DFT results

Zn2TiSe2S2 (space group No. 42) by GGA-PBEsol -> unit-cell volume (28 atoms) 632.9 Å³
Pr2O2Se (space group P-3m1) by GGA-PBEsol -> cell volume V (Z = 1) 91.79 Å³
molybdenum mononitride (space group No. 194) by r²SCAN -> unit-cell volume 79.89 Å³, number of formula units Z 4
GeSi2C3 (space group No. 186) by SCAN -> unit-cell volume (12 atoms) 130.6 Å³
ZrHf2Mo (space group P4/mmm) by HSE -> unit cell volume 83.03 Å³, number of formula units Z 1
La4SbTe3 (space group No. 139) by r2SCAN+rVV10 -> cell volume (16 atoms) 543.8 Å³
Cs3KOs2O8 (space group P-3m1) by r²SCAN -> unit-cell volume 302.3 Å³, number of formula units Z 1
Cd3Zn3S2Se4 (space group No. 6) by GGA-PBEsol -> unit cell volume 288.6 Å³, number of formula units Z 1